r²SCAN + spin-orbit coupling run on Mo2TeSe2S in P3m1 (remark: The undoped crystal's own electrons and holes change the coefficient by 10 μV/K or more up to 10²⁰ per cm³ at 300 K, up to 10²⁰ at 600 K and up to 10²¹ at 900 K, and the second set's often at heavier doping and lower temperature too. Those values hang on the overlap, and on giving electrons and holes the same relaxation time. r2SCAN can close a real gap. HSE06 gives these bands no gap) finished: Seebeck coefficient along a at zero doping and T = 300 K = 24 μV/K, Seebeck coefficient along a at zero doping and T = 600 K = 12 μV/K, Seebeck coefficient along a at zero doping and T = 900 K = 2 μV/K
r²SCAN + spin-orbit coupling run on HgP2 in R3m (remark: The undoped crystal's own electrons and holes change the coefficient by 10 μV/K or more up to 10¹⁸ per cm³ at 600 K and up to 10¹⁹ at 900 K, and the second set's often at heavier doping and lower temperature too. Those values, of which some even have their sign reversed, hang on the gap, and on giving electrons and holes the same relaxation time. r2SCAN usually makes a gap too narrow. HSE06 gives these bands a gap of 0.66 eV) finished: S (undoped, 600 K) = -237 μV/K, S (undoped, 900 K) = -128 μV/K
HSE06 + spin-orbit coupling run on LuPdAs in P-62m finished: S (undoped, 300 K) = -6 μV/K, S (undoped, 600 K) = -1 μV/K, S (undoped, 900 K) = 0 μV/K
r²SCAN + spin-orbit coupling run on Hf2N2Se in P6_3/mmc (remark: The undoped crystal's own electrons and holes change the coefficient by 10 μV/K or more up to 10¹⁸ per cm³ at 900 K, and the second set's often at heavier doping and lower temperature too. Those values hang on the gap, and on giving electrons and holes the same relaxation time. r2SCAN usually makes a gap too narrow) finished: S (undoped, 600 K) = -125 μV/K, S (undoped, 900 K) = -125 μV/K
r²SCAN + spin-orbit coupling run on Lu3TlC in Pm-3m (remark: The undoped crystal's own electrons and holes change the coefficient by 10 μV/K or more up to 10²⁰ per cm³ at 300 K, up to 10²⁰ at 600 K and up to 10²¹ at 900 K, and the second set's often at heavier doping and lower temperature too. Those values, of which some even have their sign reversed, hang on the overlap, and on giving electrons and holes the same relaxation time. r2SCAN can close a real gap. HSE06 gives these bands no gap) finished: S (undoped, 300 K) = -64 μV/K, S (undoped, 600 K) = -51 μV/K, S (undoped, 900 K) = -37 μV/K
HSE06 + spin-orbit coupling run on CaBi2O6 in P4_2/mnm finished: Seebeck coefficient along a at zero doping and T = 600 K = -694 μV/K, Seebeck coefficient along a at zero doping and T = 900 K = -489 μV/K, S_c (undoped, 600 K) = -707 μV/K, S_c (undoped, 900 K) = -497 μV/K
HSE06 + spin-orbit coupling run on Ag3Bi3SnSe8 in R-3m finished: Seebeck coefficient along a at zero doping and T = 300 K = 79 μV/K, Seebeck coefficient along a at zero doping and T = 600 K = 26 μV/K, Seebeck coefficient along a at zero doping and T = 900 K = 38 μV/K, S_c (undoped, 300 K) = 606 μV/K, S_c (undoped, 600 K) = 326 μV/K, S_c (undoped, 900 K) = 232 μV/K
r²SCAN + spin-orbit coupling run on ordered AgInTe1.5S0.5 in C2 (remark: The undoped crystal's own electrons and holes change the coefficient by 10 μV/K or more up to 10¹⁸ per cm³ at 600 K and up to 10¹⁹ at 900 K, and the second set's often at heavier doping and lower temperature too. Those values, of which some even have their sign reversed, hang on the gap, and on giving electrons and holes the same relaxation time. r2SCAN usually makes a gap too narrow. HSE06 gives these bands a gap of 0.94 eV) finished: Seebeck coefficient α without doping (third most conductive axis, T = 300 K) = -754 μV/K, Seebeck coefficient α without doping (third most conductive axis, T = 600 K) = -378 μV/K, Seebeck coefficient α without doping (third most conductive axis, T = 900 K) = -253 μV/K
HSE06 + spin-orbit coupling run on Ir6Sn5B2 in P-62m finished: Seebeck coefficient along a at zero doping and T = 300 K = -2 μV/K, Seebeck coefficient along a at zero doping and T = 600 K = 2 μV/K, Seebeck coefficient along a at zero doping and T = 900 K = 4 μV/K, S_c (undoped, 300 K) = 0 μV/K, S_c (undoped, 600 K) = 3 μV/K, S_c (undoped, 900 K) = 8 μV/K
r²SCAN + spin-orbit coupling run on Cu2HgGeSe2S2 in Fmm2 (remark: The undoped crystal's own electrons and holes change the coefficient by 10 μV/K or more up to 10¹⁸ per cm³ at 300 K, up to 10¹⁹ at 600 K and up to 10²⁰ at 900 K, and the second set's often at heavier doping and lower temperature too. Those values, of which some even have their sign reversed, hang on the gap, and on giving electrons and holes the same relaxation time. r2SCAN usually makes a gap too narrow. HSE06 gives these bands a gap of 0.81 eV) finished: S (undoped, 300 K) = -248 μV/K, S (undoped, 600 K) = -121 μV/K, S (undoped, 900 K) = -100 μV/K
HSE06 + spin-orbit coupling run on Ag2GeO3 in P2_12_12_1 finished: Seebeck coefficient along a at zero doping and T = 900 K = -556 μV/K, b-axis Seebeck coefficient α_b (undoped, T = 900 K) = -588 μV/K, S_c (undoped, 900 K) = -690 μV/K
r²SCAN + spin-orbit coupling run on In6Se7 in P2_1/m (remark: The undoped crystal's own electrons and holes change the coefficient by 10 μV/K or more up to 10¹⁹ per cm³ at 300 K, up to 10¹⁹ at 600 K and up to 10²⁰ at 900 K, and the second set's often at heavier doping and lower temperature too. Those values, of which some even have their sign reversed, hang on the gap, and on giving electrons and holes the same relaxation time. r2SCAN usually makes a gap too narrow. HSE06 gives these bands a gap of 0.30 eV) finished: S (undoped, 300 K) = -19 μV/K, S (undoped, 600 K) = -41 μV/K, S (undoped, 900 K) = -67 μV/K